Cs$_{3}$K$_{3}$HgF$_{8}$ (R$\bar{3}$m) was studied in r2SCAN, where its EFG V$_{zz}$ (Cs) equals -12.8 ×10²¹ V/m², its η of the EFG at Cs equals 0.34, its magnitude of C$_{Q}$(Cs) equals 1.06 MHz, its Cs NQR frequency ν$_{NQR}$ (highest line) equals 0.225 MHz, its EFG V$_{zz}$ (K) equals 2.26 ×10²¹ V/m² and its η of the EFG at K equals 0.37.

Within r2SCAN, Eu$_{2}$TiO$_{5}$ (Pnma) is found to have an EFG V$_{zz}$ (Ti) of -4.52 ×10²¹ V/m², a η of the EFG at Ti of 0.19, a magnitude of C$_{Q}$(Ti) of 27.0 MHz and a Ti NQR frequency ν$_{NQR}$ (highest line) of 5.76 MHz.

La$_{2}$Pd$_{4}$InP$_{3}$ (P$\bar{4}$m2) was studied in r2SCAN, where its EFG V$_{zz}$ (La) equals -6.85 ×10²¹ V/m², its η of the EFG at La equals 0.66, its magnitude of C$_{Q}$(La) equals 34.1 MHz, its La NQR frequency ν$_{NQR}$ (highest line) equals 6.98 MHz, its EFG V$_{zz}$ (In) equals -15.8 ×10²¹ V/m² and its η of the EFG at In equals 0.00.

Within r2SCAN, Sr$_{2}$Ni$_{2}$GeN (Immm) is found to have an EFG V$_{zz}$ (Sr) of 6.88 ×10²¹ V/m², a η of the EFG at Sr of 0.36, a magnitude of C$_{Q}$(Sr) of 50.7 MHz, a Sr NQR frequency ν$_{NQR}$ (highest line) of 8.37 MHz, an EFG V$_{zz}$ (Ni) of -2.28 ×10²¹ V/m² and a η of the EFG at Ni of 0.58.

Within r2SCAN+rVV10, Ca$_{4}$PtBiO (I4mm) is found to have an EFG V$_{zz}$ (Bi) of 4.87 ×10²¹ V/m², a η of the EFG at Bi of 0.00, a magnitude of C$_{Q}$(Bi) of 49.7 MHz, a Bi NQR frequency ν$_{NQR}$ (highest line) of 8.29 MHz, an EFG V$_{zz}$ (O) of 1.93 ×10²¹ V/m² and a η of the EFG at O of 0.00.

Within r2SCAN, TiTa$_{3}$Co$_{2}$ (Fmm2) is found to have an EFG V$_{zz}$ (Ti) of 2.57 ×10²¹ V/m², a η of the EFG at Ti of 0.26, a magnitude of C$_{Q}$(Ti) of 15.3 MHz, a Ti NQR frequency ν$_{NQR}$ (highest line) of 3.27 MHz, an EFG V$_{zz}$ (Co) of 1.03 ×10²¹ V/m² and a η of the EFG at Co of 0.58.

K2Tl3NpS6 (C2/m) was studied in r2SCAN+rVV10, where its EFG V$_{zz}$ (K) equals 1.35 ×10²¹ V/m², its η of the EFG at K equals 0.34, its magnitude of C$_{Q}$(K) equals 1.97 MHz and its K NQR frequency ν$_{NQR}$ (highest line) equals 1.00 MHz.

Within r2SCAN, Fe2GeSi (P4/mmm) is found to have an EFG V$_{zz}$ (Si) of -0.02 ×10²¹ V/m².